Computed values

Zn2(O2)F4 (C2/m) | r2SCAN+rVV10 | dE_g/dP 172 meV/GPa | theoretical band gap volume deformation potential -4.20 eV | theoretical derivative of the smallest direct gap with respect to ln V -2.33 eV | normalized volume derivative of the magnetic moment, (V/M)(dM/dV) -0.02 | bulk modulus (K) 24.5 GPa
Se (C2221, #20) | r2SCAN+rVV10 | dE_g/dP -288 meV/GPa | theoretical band gap volume deformation potential 3.89 eV | theoretical derivative of the smallest direct gap with respect to ln V 0.59 eV | bulk modulus (K) 13.5 GPa; vs expt.: Se (P3121): pressure slope of the gap -200 meV/GPa, bulk modulus 8.3 GPa (298 K)
Ba2Cu2TeSeF2 (P4mm, #99) | r2SCAN | dE_g/dP -17.8 meV/GPa | theoretical band gap volume deformation potential 0.98 eV | theoretical derivative of the smallest direct gap with respect to ln V 0.98 eV | bulk modulus (K) 55.0 GPa
BaCu4P10 (R3m) | r2SCAN | dE_g/dP -22.8 meV/GPa | theoretical band gap volume deformation potential 1.88 eV | theoretical derivative of the smallest direct gap with respect to ln V 1.88 eV | bulk modulus (K) 82.2 GPa
Ca2CrAsO6 (P21/m, #11) | r2SCAN+U | dE_g/dP 12.1 meV/GPa | theoretical band gap volume deformation potential -2.21 eV | theoretical derivative of the smallest direct gap with respect to ln V -2.38 eV | normalized volume derivative of the magnetic moment, (V/M)(dM/dV) 0.18 | bulk modulus (K) 183 GPa
CaCu2SiSe4 (I-42m, #121) | r2SCAN | dE_g/dP 79.9 meV/GPa | theoretical band gap volume deformation potential -3.84 eV | theoretical derivative of the smallest direct gap with respect to ln V -4.39 eV | bulk modulus (K) 48.0 GPa